With BEEF-vdW, we obtain for B4P3Sb (P3m1) (+1% uniaxial strain along [1-100]) (remark: doubtful: the smearing may have much effect on the result; without LO-TO splitting) a highest zone-center phonon frequency of 781 cm⁻¹.
Calculations on cesium silver rhodium fluoride (CsAg2RhF6) (R-3) (+0.8% uniaxial strain along [11-20]) with DFT-r2SCAN yield a volume of 18 Å³ per atom.
With r2SCAN+U+rVV10, we obtain for Tl4MnCl6 (P4/mnc) a field gradient Vzz (Tl) of 5.32 ×10²¹ V/m², a field gradient's asymmetry (Tl) of 0.93, a field gradient Vzz (Mn) of -3.05 ×10²¹ V/m², a field gradient's asymmetry (Mn) of 0.00, a quadrupole coupling size (Mn) of 24.3 MHz and a highest NQR line (Mn) of 7.30 MHz.
With r2SCAN+rVV10, we obtain for the monoclinic TiS3(001)/tetragonal SnO2(101) interface, fit 3 a work of separation of 0.416 J/m², a shortest distance across of 2.82 Å and an interface dipole of -0.629 eV.
Calculations on the (10-11) face of chromium monoarsenide (P6_3/mmc) (terminated by a half layer of Cr over As) with DFT-r2SCAN yield a surface energy of 1.4 J/m².
With DFT-r2SCAN, we obtain for Ti5WGa4 (P4/mmm) a states at Fermi level with spin-orbit coupling of 0.39 per eV per atom.
Calculations on Cd3PbSe4 (Pm-3m) (on the lattice of Cd3PbS4) with PET-MAD-S 1.6 (machine-learned potential) yield a longitudinal speed of sound in a polycrystal of 4.177 km/s, a transverse speed of sound in a polycrystal of 2.018 km/s and an elastic Debye temperature of 241.6 K.
With r2SCAN+rVV10, we obtain for amorphous La–Nb–O (17.4 at.% La, 16.1 at.% Nb and 66.4 at.% O) (remark: a learned potential made the glass; this method failed its lab check; its conductivities tend to be low) a Allen-Feldman thermal conductivity (100 K) of 0.378 W/(m K), a Allen-Feldman thermal conductivity (150 K) of 0.501 W/(m K), a Allen-Feldman thermal conductivity (200 K) of 0.589 W/(m K), a Allen-Feldman thermal conductivity (250 K) of 0.652 W/(m K), a Allen-Feldman thermal conductivity (400 K) of 0.752 W/(m K) and a Allen-Feldman thermal conductivity (500 K) of 0.784 W/(m K).
Calculations on YPt2In7 intermetallic (I4/mmm) with DFT-r2SCAN yield a unscreened plasma energy of free electrons of 5.27 eV, a least unscreened plasma energy over polarisations of 4.36 eV, a lowest plasmon of 12.36 eV, a plasmonic quality −ε1/ε2 at 633 nm of 0.17, a sunlight absorbed by an opaque piece of 36 % and a daylight through a 10 nm film of 20 %.
With GLLB-SC, we obtain for gallium aluminum antimonide (GaAl2Sb3) (P3m1) (at 6 GPa) a theoretical band gap of 1.4 eV.
Calculations on an I_Te center in mercury beryllium telluride (Hg2BeTe3) (Cmc2_1) (site 8b at 0.15 0.19 0.39) with r2SCAN+rVV10 with HSE06 band edges yield a transition level above valence band (+1/0) of 1.21 eV and a transition level below conduction band (+1/0) of 0.01 eV.
Calculations on the CuAu-I-type MnPt(001)/orthorhombic Bi2TeO5(100) interface with r2SCAN+rVV10 yield a shortest distance across of 2.00 Å and an interface dipole of -0.108 eV.